- TlYbF3 in Pm-3m: GGA-PBEsol unit-cell volume (Z = 1) 81.73 Å³
- Li2BiNbSe6 in P4/m, no. 83: CHGNet 0.3.0 (machine-learned potential) unit-cell volume (Z = 1) 271.4 Å³
- Hf2RuRh in Fm-3m, no. 225: r²SCAN unit-cell volume 272.2 Å³, number of formula units Z 4
- ZnAlON in Pmn21: r²SCAN+rVV10 unit-cell volume (8 atoms) 87.28 Å³
- LaB3N4 in P-62c: r²SCAN unit-cell volume (Z = 2) 146.9 Å³
- SnSiO4 in C2, no. 5: GGA-PBE unit-cell volume 441.9 Å³, number of formula units Z 4, volume per atom 18.41 Å³
- wolfram: r²SCAN unit-cell volume (2 atoms) 31.94 Å³
- ScInGaAl3P6 in P3, no. 143: GGA-PBEsol unit-cell volume (12 atoms) 264.1 Å³
- CdSc2Se4 in Fd-3m, no. 227: r²SCAN+rVV10 unit-cell volume 1416 Å³, number of atoms in the cell 56
- Sc4C2BiAs in P-6m2, no. 187: r²SCAN unit-cell volume (8 atoms) 141.3 Å³
- EuMnSiO4 in P212121: PBE+U unit-cell volume 396.5 Å³, number of atoms in the cell 28, volume per atom 14.16 Å³
- yttrium tribromide in P6_3/mcm, no. 193: r²SCAN+rVV10 unit-cell volume 281.1 Å³, number of formula units Z 2, volume per atom 35.14 Å³
- Ba2InSn3 in Cm, no. 8: PET-OMat-S (machine-learned potential) unit-cell volume 415.7 Å³, number of formula units Z 2
- K2CdSnS4 in I-4, no. 82: SCAN+rVV10 unit-cell volume (16 atoms) 446.8 Å³
- NbMo5 in P-3m1, no. 164: r²SCAN unit-cell volume 95.76 Å³, number of formula units Z 1
- YAl2Ge2 in P-3m1: GGA-PBE unit-cell volume 105.3 Å³, number of atoms in the cell 5